PBE gives In<sub>2</sub>MoKF<sub>6</sub> (Fm-3m) a volume of the conventional unit cell (Z = 4) of 775.2 Å³.